Simulation summary

formula & symmetry & system & theory & Sommerfeld parameter γ [mJ/(mol K²)] \\
\hline
La$_6$FeBi$_2$ & P$\bar{6}$2m & lattice fixed to that of Y$_6$FeBi$_2$ & PBEsol+DMFT & 40.941 \\
RuCuAl4 & P3m1 & - & PBEsol+DMFT & 10.002 \\
Hf$_5$MoC$_6$ & C2/m & - & PBEsol+DMFT & 10.92 \\
VNbWRu$_3$ & P4mm & lattice fixed to that of TaNbWRu$_3$ & PBEsol+DMFT & 14.148 \\